DFT results

formula; symmetry; functional; result
Cr2TcAlSi5; No. 107; DFT (r2SCAN); calculated energy gap 0.09 eV
Cu3SeS5; No. 8; r²SCAN+rVV10; magnetic moment per atom 0.00 Bohr magnetons per atom
Ti2AlB2; No. 187; DFT (r2SCAN); magnetic moment per atom 0.00 Bohr magnetons per atom
TiAgCuAl; No. 99; DFT-PBEsol; "⟨ρλ⟩ (orientational average) 9.874 10⁻¹⁶ Ω m²; ρλ figure of merit for basal-plane transport 9.869 10⁻¹⁶ Ω m²; (ρλ)_c 9.884 10⁻¹⁶ Ω m²; Hill-averaged Poisson ratio 0.323; longitudinal sound speed in the polycrystalline material 5.362 km/s; shear sound speed (polycrystalline) 2.741 km/s"